First-principles data

AgInSe2 (AISe) in R-3m, No. 166
functional: r²SCAN
unit cell volume (hexagonal axes): 270.8 Å³
number of formula units Z: 3

GeO2 (germanium(IV) oxide) in C2/c, No. 15
functional: GGA-PBEsol
unit cell volume (24 atoms): 377.0 Å³
volume per atom: 15.71 Å³

O12 Th1 V4 in I41/acd, No. 142
functional: r²SCAN
unit cell volume: 2156 Å³
number of formula units Z: 8

Al2 Li1 Rh1 in Fm-3m, No. 225
functional: r2SCAN+rVV10
unit cell volume: 214.6 Å³
number of atoms in the cell: 16

Cu4 Pb1 S4 Se2 Sn1 in Cm, No. 8
functional: r²SCAN
unit cell volume: 517.5 Å³
number of atoms in the cell: 24
volume per atom: 21.56 Å³

BaNb2O6 (barium metaniobate) in P4, No. 75
functional: r²SCAN
unit cell volume: 636.3 Å³
number of atoms in the cell: 45

Ni2 Ru1 V1 in P4/mmm, No. 123
functional: HISS
unit cell volume (4 atoms): 45.75 Å³

In2WO3 in P21/c
functional: r²SCAN
unit cell volume (Z = 8): 826.6 Å³
volume per atom: 17.22 Å³

Ge4 Si1 Sn3 in P-43m, No. 215
functional: PET-OMat-S (machine-learned potential)
unit cell volume (8 atoms): 222.5 Å³
volume per atom: 27.81 Å³

BaNiGe2 in Cmcm
functional: SOGGA
unit cell volume: 330.7 Å³
number of formula units Z: 4

Zr4Mo4SiGe3 in Pm
functional: r²SCAN
unit cell volume: 207.7 Å³
number of formula units Z: 1

Al1 Rb1 Te2 in I4/mcm, No. 140
functional: GGA-PBEsol
unit cell volume (16 atoms): 528.5 Å³

Co2 Ge2 Ti1 Zn1 in P-3m1, No. 164
functional: vdW-DF2
unit cell volume (Z = 1): 88.54 Å³

Be1 S3 Te1 Zn3 in R3m, No. 160
functional: GGA-PBEsol
unit cell volume (hexagonal axes): 480.8 Å³
number of atoms in the cell: 24
volume per atom: 20.03 Å³

Ba4La2Ni6O13 in Fmmm
functional: PBE+U
unit cell volume (100 atoms): 1519 Å³
volume per atom: 15.19 Å³

CuAu-I-type Ga2AsSb
functional: GGA-PBE
unit cell volume (4 atoms): 107.4 Å³

SrZnO2 (strontium zincate) in R-3m, No. 166
functional: GGA-PBEsol
unit cell volume (hexagonal axes, Z = 3): 221.3 Å³

MoC (molybdenum monocarbide) in P63mc, No. 186
functional: LDA
unit cell volume: 91.95 Å³
number of atoms in the cell: 8

Pb1 S3 Sn1 in C2/m, No. 12
functional: HSEsol
unit cell volume: 489.9 Å³
number of formula units Z: 4

SrTa2O6 (strontium metatantalate) in Pm-3, No. 200
functional: r2SCAN+rVV10
unit cell volume: 490.3 Å³
number of atoms in the cell: 36
volume per atom: 13.62 Å³

NaLiTa2O6 in R3
functional: GGA-PBE
unit cell volume (hexagonal axes): 373.8 Å³
number of atoms in the cell: 30

GaAs in I4/mmm
functional: r²SCAN
unit cell volume (Z = 4): 160.1 Å³
volume per atom: 20.01 Å³

FeCo4ZnGa2 in P4/mmm
functional: LDA
unit cell volume: 86.78 Å³
number of atoms in the cell: 8
volume per atom: 10.85 Å³

Cr6RuPd in Pm-3
functional: MACE-MPA-0 (machine-learned potential)
unit cell volume: 99.10 Å³
number of formula units Z: 1

WFeIr2 in I4/mmm
functional: PET-OMat-S (machine-learned potential)
unit cell volume: 112.4 Å³
number of formula units Z: 2

Ge3 N8 Si3 in Pm, No. 6
functional: LDA
unit cell volume: 157.8 Å³
number of atoms in the cell: 14

Pd3 Ti4 V1 in P4/mmm, No. 123
functional: r2SCAN-L
unit cell volume (8 atoms): 124.1 Å³

Au3 Ba3 In1 O6 in R-3m, No. 166
functional: r²SCAN
unit cell volume (hexagonal axes, 39 atoms): 828.4 Å³
volume per atom: 21.24 Å³

Hg1 Mg2 S4 Zn1 in I-42m, No. 121
functional: MACE-MPA-0 (machine-learned potential)
unit cell volume: 372.3 Å³
number of atoms in the cell: 16

Ge1 O8 Pb1 Si2 in C2, No. 5
functional: MACE-MPA-0+D3(BJ) (machine-learned potential)
unit cell volume (24 atoms): 358.6 Å³
volume per atom: 14.94 Å³

Nb1 Ru8 in I4/mmm, No. 139
functional: PET-OMat-S (machine-learned potential)
unit cell volume: 257.7 Å³
number of formula units Z: 2

Co6 Ga1 In1 Sc4 in P-3m1, No. 164
functional: r²SCAN
remark: doubtful: it relaxed to a cell whose proportions differ from the given one's by over 8%
unit cell volume: 183.0 Å³
number of atoms in the cell: 12
volume per atom: 15.25 Å³